First-principles data

cesium thallium vanadium fluoride (Cs₂TlVF₆), (110) thin film, approximately 13 Å thick, with H on the outermost F sites
functional: PBEsol
net magnetic moment: 0.20 μB per atom

orthorhombic intermetallic V₆MoCr (space group Cmmm, orthorhombic)
functional: r2SCAN
mean Bader charge (V): 0.25 e
mean Bader charge (Mo): -1.05 e
mean Bader charge (Cr): -0.47 e

A15 IrTi₃, Ta_Ti center, substituted fraction x = 1/24
functional: mBEEF
remark: doubtful: it includes the strain energy of another functional's geometry
substitution energy: 0.04 eV

gadolinium orthoferrite (GdFeO₃)
functional: r2SCAN
mean field temperature: 835 K
Curie Weiss temperature: -296 K
magnon bandwidth: 96 meV
experimental value: Curie-Weiss temperature -4.3 K

rhombohedral intermetallic Mg₄Au₂Sn (space group R3̄m, rhombohedral)
functional: r2SCAN
colour CIELAB (L*): 89
colour CIELAB (a*): -3
colour CIELAB (b*): -1
colour CIELAB (C*): 4

monoclinic hafnium titanium nitride (Hf₅TiN₆) (space group P2/m, monoclinic), O_N center (site 4 of 4), substituted fraction x = 1/12
functional: optB88-vdW
density of states within about 0.4 eV of the Fermi level: 0.336 states/eV per atom

NbGaSi (space group Cmcm)
functional: r2SCAN
colour CIELAB (L*): 76
colour CIELAB (a*): -1
colour CIELAB (b*): 1
colour CIELAB (C*): 1

orthorhombic Tl₂MnF₅·H₂O (space group Cmcm, orthorhombic)
functional: r²SCAN+U+rVV10
mean field temperature: 157 K
Curie Weiss temperature: -159 K
experimental value: Curie-Weiss temperature -470 K (Curie-Weiss fit, high-temperature region, magnetic susceptibility)

orthorhombic intermetallic Mg₅Au₆In (space group Immm, orthorhombic)
functional: r2SCAN
states at the Fermi level per eV per atom of its element (Au 5d): 0.047
states at the Fermi level per eV per atom of its element (In 5s): 0.081
states at the Fermi level per eV per atom of its element (In 5p): 0.42

orthorhombic cerium platinum germanide (CePtGe) (space group Pmmn, orthorhombic), neutral v_Pt center, Wyckoff 4e, x = 0.25, y = 0.6, z = 0.92, platinum-rich growth conditions
functional: r2SCAN
unrelaxed formation energy: 2.46 eV

BaNi2V2O8 (space group R-3)
functional: r²SCAN+U
electron density of states mass: 13 m_e
effective density of conduction states at 300 K: 1.2e+21 per cm³
distance to the next conduction band of its spin: 0.25 eV
hole mass: 3.5 m_e
hole density of states mass: 8.6 m_e
effective density of valence states at 300 K: 6.3e+20 per cm³

monoclinic intermetallic Ni₅Pt₇ (space group Pm, monoclinic)
functional: r2SCAN
electrons per atom (filled shells, Ni 3d): 8.7
band centre from the Fermi level (filled shells, Ni 3d): -2.25 eV
electrons per atom (filled shells, Pt 5d): 9.0
band centre from the Fermi level (filled shells, Pt 5d): -3.54 eV